First-principles data

r²SCAN run on trigonal YScAu2Ge2 (space group P3m1) finished: shortest Au–Ge bond length = 2.59 Å, shortest Sc–Au bond length = 2.86 Å, shortest Y–Ge bond length = 2.95 Å
HSE run on monoclinic PdAu2F8 (space group C2/m) finished: calculated smallest valence-to-conduction band separation at the same k-point = 1.56 eV, calculated Eg (with SOC) = 1.32 eV
r2SCAN+rVV10 run on Gd4IrTe3 (space group I-43m) finished: ΔEf = -1.45 eV per atom
r2SCAN+U+rVV10 run on orthorhombic Rb2CoBr4 (space group Pnma) finished: principal EFG component Vzz at the Co site = -0.82 ×10²¹ V/m², ηQ(Co) = 0.79, Co quadrupolar coupling constant CQ (absolute value) = 8.37 MHz, maximum cobalt nuclear quadrupole resonance (NQR) frequency = 1.67 MHz
PET-MAD-S 1.6 (machine-learned potential) run on In2GaAl3P6 (space group C222) finished: lowest optical-branch frequency at the BZ center (negative for an imaginary mode) = 75.21 1/cm, mean κ_lat (T = 300 K) = 24.98 W/(m K), isotropic average of the lattice thermal conductivity tensor at 300 K in the absence of isotopic disorder = 25.16 W/(m K)
RS-DDH run on orthorhombic InGaO3 (space group Cmc2_1) finished: calculated lowest direct band-gap energy E_dir = 4.144 eV [experiment: InGaO3 (β-Ga2O3 type, C2/m): band gap 3.3 eV (approximate)]
GGA-PBEsol run on ZnIn4As4S (space group R3m) finished: G_Hill = 25.73 GPa, isotropic Young's modulus in the Voigt–Reuss–Hill (VRH) scheme = 67.07 GPa, C11 = 95.48 GPa, C12 = 40.59 GPa, C13 = 33.32 GPa, C33 = 105.6 GPa
r2SCAN+rVV10 run on ScCl3 (space group R-3) finished: hole effective mass in the ab plane = 4.9 m0, hole effective mass along the c axis = 0.85 m0
r2SCAN+U run on triclinic Co7(HPO4)4(PO4)2 (space group P-1) finished: Curie-Weiss temperature θCW = -2.2 K
r²SCAN run on tetragonal Zr2Ru5GaSi2 (space group P4/mbm), recoil-free γ-ray resonance absorption by ruthenium-99 finished: ⟨δ⟩ relative to Ru metal = -0.37 mm/s
r²SCAN run on tetragonal Zr9CoPd8CuPb9 (space group I-4m2) finished: energy above the convex hull of competing phases = 57 meV/atom, DOS at the Fermi level = 0.20 per eV per atom
r²SCAN run on hexagonal MgCu2In (space group P6_3/mmc) (remark: metallic, and in good metals electrons carry most of the heat) finished: B/G ratio = 1.99, longitudinal elastic wave velocity (vl) = 4.69 km/s, transverse sound velocity = 2.57 km/s, vm = 2.87 km/s, θD = 335 K, amorphous limit of the lattice thermal conductivity = 0.84 W/(m K)
r²SCAN run on triclinic CaMg3Si3O10 (space group P-1) finished: energy above the hull (EAH) = 59 meV/atom, cohesive energy = 6.01 eV per atom, ρ_calc = 3.28 g cm⁻³
r2SCAN+rVV10 run on monoclinic BiNbO3 (space group P2_1) finished: calculated bandgap energy = 0.61 eV
r²SCAN run on tetragonal Ca2ScPt4Ga3 (space group P-4m2) finished: Sc quadrupolar coupling constant CQ (absolute value) = 5.44 MHz, maximum scandium nuclear quadrupole resonance (NQR) frequency = 1.17 MHz
PBEsol+DMFT run on MnPSe (space group Pmn21) finished: calculated bandgap energy = 0.00 eV
r2SCAN+rVV10 run on monoclinic YScBr3 (space group C2/m) finished: energy above the hull (EAH) = 22 meV/atom, cohesive energy = 4.29 eV per atom, ρ_calc = 4.37 g cm⁻³
r²SCAN run on Mg4Pd4Si3 (space group C2/c) finished: average volume per atom = 16.6 Å^3/atom
r2SCAN+rVV10 run on glassy 76.7SiO2-11.1Al2O3-12.2ZrO2 (mol%) (remark: a learned potential made the glass; this method failed its lab check; its conductivities tend to be low) finished: thermal conductivity (Allen-Feldman, 300 K) = 0.855 W/(m K), thermal diffusivity D at T = 300 K = 0.473 mm²/s
r²SCAN run on Sc3As2Te (space group I4/mmm), (110) surface finished: WF = 3.57 eV
HSE run on monoclinic LaPmPdSe3 (space group P2_1/m) (remark: 4f levels left out) finished: calculated smallest valence-to-conduction band separation at the same k-point = 0.41 eV
r2SCAN+rVV10 run on hexagonal Sm(0001)/tetragonal Hf3Si2(110) finished: work of separation per unit area = 3.52 J/m², shortest interfacial contact distance = 2.98 Å, work function of Sm minus that of Hf3Si2 = -1.12 eV
r²SCAN run on monoclinic SrPdIn (space group C2/m) finished: interband contribution to ε2 at 3 eV = 6.6, interband contribution to ε2 at 5 eV = 4.1
r2SCAN+U run on orthorhombic MnIn2TeO8 (space group Cmmm) finished: hole eff. mass (a direction) = 1.9 m0, hole effective mass along the c axis = 3.9 m0, mh* along b = 5.4 m0
r²SCAN run on tetragonal Nb2Ir2GaSb (space group I-42d), at 300 K finished: median MFP of heat-carrying phonons = 91 nm, median vg of heat-carrying phonons = 2.5 km/s, median lifetime of heat-carrying phonons = 28 ps
r2SCAN+rVV10 run on orthorhombic CsGdCdSe3 (space group Cmcm) finished: Cs RMS displacement per axis at 0 K = 0.051 Å, Gd RMS displacement per axis at 0 K = 0.037 Å, Cd RMS displacement per axis at 0 K = 0.044 Å, Se RMS displacement per axis at 0 K = 0.045 Å
r2SCAN+rVV10 run on orthorhombic CsEuInTe3 (space group Cmcm) finished: largest sphere-integrated spin magnetic moment = 6.86 μB, splitting between spin-up and spin-down bands averaged over the top 1 eV of filled states = 0.000 eV, average spin splitting in the lowest 1 eV of unoccupied states = 0.011 eV, maximum spin polarisation of the current = 8 %
r²SCAN run on monoclinic ordered Cu2ZnSi0.5Ge0.5S4 (space group C2) finished: effective mass of electrons = 0.26 m0
GGA-PBEsol run on orthorhombic KInSe (space group Cmcm) finished: lowest optical-branch frequency at the BZ center (negative for an imaginary mode) = 49.34 1/cm
r²SCAN run on orthorhombic PNO (space group I2_12_12_1) finished: bulk modulus = 58 GPa [experiment: PNO (cristobalite-type, I-42d): bulk modulus 80 GPa (298 K, rough Birch-Murnaghan fit to all P-V data, including above the 12-20 GPa transition, synchrotron X-ray diffraction compression)]
r²SCAN run on monoclinic Y5Fe2 (space group C2/c) finished: ΔEf = 0.16 eV per atom
r2SCAN+rVV10 with HSE06 band edges run on PtSTe on SnSe2 (remark: unreliable, as it has next to no gap; this method failed a lab check: barrier for holes) finished: VBO (SnSe2 − PtSTe) = -1.26 eV